Calculations on zincblende ZnTe with PET-OMat-S (machine-learned potential) yield a volume of the conventional unit cell (8 atoms) of 236.3 Å³.

Calculations on IrNiGeSi (Pmn2₁) with PBEsol yield a volume of the conventional unit cell (Z = 2) of 110.2 Å³.